We ran DFT-HSE06 on NbTaInC (P-3m1) and found that its unit cell volume (8 atoms) is 124.3 Å³.
We ran DFT-PBE on Ba5I8Cl2 (Immm) and found that its unit cell volume is 1657 Å³ and its number of formula units Z is 2.
We ran SOGGA11 on Hf3Zr5Au8In4 (Amm2) and found that its unit cell volume is 819.0 Å³ and its number of formula units Z is 2.
When CsLiTa2O6 (Pmm2) is calculated with DFT-PBE, the unit cell volume is 194.8 Å³ and the number of formula units Z is 1.
When CaScGa (P4/nmm) is calculated with DFT-HSE06, the unit cell volume is 159.9 Å³ and the number of formula units Z is 2.
When NiAs-type scandium monotelluride is calculated with r2SCAN+rVV10, the unit cell volume (4 atoms) is 101.2 Å³ and the volume per atom is 25.31 Å³.
We ran DFT-r2SCAN on KNa2AsO4 (I-42m) and found that its unit cell volume (16 atoms) is 237.1 Å³.
When Ti2TaNb3Mn6 (I4mm) is calculated with MACE-MPA-0 (machine-learned potential), the unit cell volume (24 atoms) is 337.4 Å³.
We ran DFT-r2SCAN on LaScPd2InGa (P2/m) and found that its unit cell volume is 255.4 Å³ and its number of formula units Z is 2.
We ran DFT-PBEsol on AgPd2AuGe2 (P3m1) and found that its unit cell volume is 96.10 Å³ and its number of atoms in the cell is 6.
We ran DFT-r2SCAN on Y4Co3Al5 (P-6m2) and found that its unit cell volume is 222.6 Å³ and its number of atoms in the cell is 12.
We ran DFT-PBEsol on Cd4Zn3S5Te2 (R3m) and found that its unit cell volume (hexagonal axes, Z = 3) is 1035 Å³.
When LiVTe2 (P6_3/mmc) is calculated with DFT (LDA), the unit cell volume is 161.1 Å³ and the number of formula units Z is 2.
We ran DFT-PBEsol on Ta3NbFe4Co4Ga4 (P-43m) and found that its unit cell volume is 201.2 Å³ and its number of atoms in the cell is 16.
We ran DFT-PBEsol on Si2GeSn (Ama2) and found that its unit cell volume is 384.5 Å³ and its number of formula units Z is 4.
We ran DFT-PBE on omega-phase titanium and found that its unit cell volume (3 atoms) is 51.44 Å³.
When LaVZn2 (P4/mmm) is calculated with DFT-r2SCAN (remark: not the ground state; doubtful), the unit cell volume (4 atoms) is 79.97 Å³.
When Li2TaSbO6 (R-3) is calculated with DFT-r2SCAN, the unit cell volume (hexagonal axes, 30 atoms) is 313.8 Å³.
When PbAg2GeO4 (I222) is calculated with SevenNet-0 (machine-learned potential), the unit cell volume (16 atoms) is 246.3 Å³.
When CdGeN2 (I-42d) is calculated with CAM-B3LYP, the unit cell volume (Z = 4) is 207.9 Å³ and the volume per atom is 12.99 Å³.
When Zn2GeO4 (zinc orthogermanate) (I-42m) is calculated with DFT (LDA), the unit cell volume (Z = 2) is 176.8 Å³.
When InGaAl2Sb3As (Cm) is calculated with DFT-PBEsol, the unit cell volume is 456.9 Å³ and the number of formula units Z is 2.
When La2ScTa (Pmm2) is calculated with DFT-PBEsol, the unit cell volume is 102.0 Å³ and the number of atoms in the cell is 4.
When InAlGa2P4 (Pmm2) is calculated with B1WC, the unit cell volume is 169.3 Å³ and the number of formula units Z is 1.
We ran SCAN+rVV10 on AlBN2 (P3m1) and found that its unit cell volume is 32.64 Å³ and its number of formula units Z is 1.
When Co3Ni8 (C2/m) is calculated with EAM (force field), the unit cell volume is 241.3 Å³ and the number of formula units Z is 2.
We ran DFT-r2SCAN on Ti9Be4B8Te3 (P-62m) and found that its unit cell volume (24 atoms) is 285.4 Å³.
When NbW2MoTe8 (P3m1) is calculated with r2SCAN+rVV10, the unit cell volume is 312.9 Å³ and the number of formula units Z is 1.
We ran DFT-PBE on BAlAsBi (P3m1) and found that its unit cell volume (Z = 1) is 89.86 Å³.
We ran DFT-HSE06 on Zn5Al18O32 (P-42m) and found that its unit cell volume (55 atoms) is 520.3 Å³ and its volume per atom is 9.460 Å³.
When LiAlCl4 (lithium aluminium chloride) (Pmn2_1) is calculated with DFT-r2SCAN, the unit cell volume (Z = 2) is 313.1 Å³.
When FeCr2O4 (Fd-3m) is calculated with DFT-HSE06, the unit cell volume is 586.3 Å³, the number of atoms in the cell is 56 and the volume per atom is 10.47 Å³.